Computed values

Crystal, Space group, Functional, α_direct at λ = 589 nm [per μm], Limiting efficiency of a 0.5-micrometre-thick solar cell based on the direct absorption spectrum [%]
cubic In4GeSe4, Pa-3, r²SCAN+rVV10 shifted to the HSE06 gap, 4.9, 29.8
In4As3P, P-43m, r²SCAN+rVV10 shifted to the HSE06 gap, 9.0, 20.2
cubic Dy2Ru2O7, Fd-3m, r²SCAN shifted to the HSE06 gap, 10, 21.3
CuAlCr4S8, F-43m, r²SCAN shifted to the HSE06 gap, 0.00, 17.2